potassium silver chloride KAgCl₂ [P3̄m1, No. 164] by LDA → unit cell volume 93.35 Å³, number of atoms in the cell 4
Ca3MgCuAg [I4/mmm] by r2SCAN+SOC → cell volume 627.8 Å³, number of formula units Z 4
zinc iron selenide ZnFeSe₂ [P4̄m2, No. 115] by rev-vdW-DF2 (remark: not the ground state) → conventional cell volume 86.91 Å³, number of formula units Z 1
CaAuZn3 [Cmcm] by SevenNet-0 (machine-learned potential) → unit cell volume 393.6 Å³, number of formula units Z 4
thallium samarium sulfide TlSmS₂ [R3̄m, No. 166] by vdW-DF-cx → unit cell volume (hexagonal axes, Z = 3) 316.9 Å³
CaGa2As2 [R-3m] by rev-vdW-DF2 → unit cell volume (hexagonal axes, Z = 3) 347.2 Å³
copper scandium chloride CuScCl₄ [I4̄, No. 82] by vdW-DF-cx → unit cell volume (Z = 2) 296.1 Å³
Nb-Ta-Mo compound NbTaMo₂ [Fm3̄m, No. 225] by PBEsol → volume of the unit cell 261.0 Å³, number of formula units Z 4